First-principles data

r²SCAN run on Br6CsKPb2 (Amm2, No. 38) finished: average distance d_avg from K to the 8 nearest atoms = 3.475 Å